First-principles data

monoclinic WO2 (P2_1/c), (110) slab, on: cation by r2SCAN+U -> energy of adsorption of H2O at a metal or metalloid ion site -1.57 eV, energy of adsorption of NH3 at a metal or metalloid ion site -1.87 eV, adsorption energy difference (H2O minus NH3) at a metal or metalloid cation site 0.30 eV